Compound, Functional, Remark, Inverse interface capacitance with relaxed ions [m²/F], Added equivalent oxide thickness with relaxed ions [Å]
"Pm-3m LaAlO3(110), distorted by relaxation, on Fm-3m Cu(111)", r2SCAN+rVV10, an idealized interface; this method failed its lab check, 0.7, 0.3
Fm-3m CaF2(111) on Im-3m Fe(111), r2SCAN+rVV10, an idealized interface; this method failed its lab check, 0.1, 0.0